We ran r2SCAN+U+rVV10 on trigonal KBaCrCl6 (P-31c, No. 163) and found that its electron effective mass in the ab plane is 14 m₀ and its electron effective mass along the c axis is 10 m₀.
When tetragonal Y5Mg4Ru4 (I4/m, No. 87) is calculated with DFT (r2SCAN), the bulk elastic modulus is 80 GPa.
When the (110) orthorhombic YMgScSe4 surface (Imma, No. 74) (top layer a half layer of Mg, then Se, from the bulk band edges) is calculated with hybrid DFT (HSE06), the surface electron affinity (EA) is 3.91 eV.
When the (10-11) trigonal Na3InCl6 surface (P-31c, No. 163) (top layer Cl, then Na) is calculated with r2SCAN+rVV10, the position of filled surface states above the valence band edge is 0.60 eV and the scalar surface stress ½ Tr f (positive if tensile) is -0.1 N/m.
When orthorhombic LaSc5Ru6 (Immm, No. 71) is calculated with DFT (r2SCAN), the interband imaginary permittivity ε″ at 3 eV is 14 and the interband imaginary permittivity ε″ at 5 eV is 12.
We ran DFT (r2SCAN) on Ta3Cr8In (P3m1) and found that its ρλ figure of merit along the worst transport axis is 23.5 ×10⁻¹⁶ Ω m².
We ran DFT (r2SCAN) on monoclinic KScH2As2O8 (C2/c, No. 15) and found that its zz component of the As electric-field-gradient tensor in its principal axis system is 6.25 ×10²¹ V/m², its arsenic electric field gradient (EFG) asymmetry parameter is 0.16, its magnitude of the As quadrupole coupling constant is 47.0 MHz and its highest ν_NQR(As) is 23.6 MHz.
We ran r2SCAN+U on NiGa2O4 (Imma) and found that its magnetic moment is 0.00 μ_B/atom.